crystal & space group & system & theory & remark & result & measured \\
\hline
SrCu2O3 & Cmmm & (110) surface, ending in half a plane of Sr over O & r2SCAN & - & energy of filled surface states above the top of the valence band 0.12 eV; surface LUMO depth below the bulk conduction band minimum 0.27 eV; isotropic part of the surface stress tensor (positive for tension) 0.6 N/m & - \\
AgRu4Zr5 & P4/mmm, #123 & - & r2SCAN & metallic, and in good metals electrons carry most of the heat & ratio of bulk modulus to shear modulus 2.43; speed of longitudinal sound waves 5.38 km s⁻¹; transverse speed of sound 2.77 km s⁻¹; average sound velocity 3.10 km s⁻¹; characteristic Debye temperature Θ 353 K; minimum lattice thermal conductivity 0.89 W/mK & - \\
Na2LiLaBr6 & R3 & - & r2SCAN+rVV10 & - & distance between the nearest lithium and bromine atoms 2.72 Å; distance between the nearest sodium and bromine atoms 2.87 Å; distance between the nearest lanthanum and bromine atoms 2.91 Å & - \\
zinc-blende TaN & - & - & r2SCAN & - & mass density 12.16 g/cm3; average nearest-neighbor distance ⟨dNN⟩ 2.052 Å; cell parameter a 4.740 Å; minimum pair distance r_min around Ta sites 2.052 Å & TaN (ε, hexagonal, P-62m): density 14.3 g/cm³ \\